Simulation summary

When Li₄MnTiO₆ (space group C2, #5) is calculated with r2SCAN+U, the formation energy per atom is -2.53 eV atom⁻¹.

We ran r²SCAN on Mg₂ZnCd₃O₆ (space group P1, #1) and found that its formation energy per atom is -1.79 eV atom⁻¹.

We ran r²SCAN on MgZr4C3 (space group R-3m) and found that its formation energy per atom is -0.80 eV atom⁻¹.

When C₆H₂Cl₄ (space group P2₁/c, #14) is calculated with r2SCAN+rVV10, the formation energy per atom is -0.12 eV atom⁻¹.

We ran PET-OMAD-S (machine-learned potential) on Sc₂Cu₂GeSn (space group P3m1, #156) and found that its formation energy per atom is -0.64 eV atom⁻¹.

We ran PET-OMAD-S (machine-learned potential) on Li₃Zn (space group Fm3̄m, #225) and found that its formation energy per atom is -0.08 eV atom⁻¹.

We ran r2SCAN+rVV10 on C₃₆H₁₆F₁₀O₂ (space group P1̄, #2) and found that its formation energy per atom is -0.38 eV atom⁻¹.

We ran r²SCAN on Ca₂Cu₁₂Zn₅ (space group R3̄m, #166) and found that its formation energy per atom is -0.12 eV atom⁻¹.

We ran r2SCAN+U+rVV10 on Tl₃Fe₂I₈ (space group P1, #1) and found that its formation energy per atom is -0.48 eV atom⁻¹.

When Cu2SnSTe2 (space group Cmc21) is calculated with r2SCAN+D3(BJ)-ATM, the formation energy per atom is -0.22 eV atom⁻¹.

When AgGe2As3 (space group Cc) is calculated with r²SCAN, the formation energy per atom is 0.02 eV atom⁻¹.

When CuMg₂GaW₄O₁₆ (space group P2/c, #13) is calculated with HSE, the formation energy per atom is -2.14 eV atom⁻¹.

We ran r2SCAN+U+rVV10 on Na2Mn3Br8 (space group R-3m) and found that its formation energy per atom is -1.41 eV atom⁻¹.

We ran r2SCAN+rVV10 on LiPd₂Au₉ (space group P3̄m1, #164) and found that its formation energy per atom is -0.18 eV atom⁻¹.

When GeMg3O4 (space group R-3m) is calculated with r²SCAN, the formation energy per atom is -2.36 eV atom⁻¹.

When a randomly substituted solid solution of PbₓAg₁₋ₓTe (x = 0.733) (space group Fm3̄m, #225) is calculated with r2SCAN+rVV10, the formation energy per atom is -0.31 eV atom⁻¹.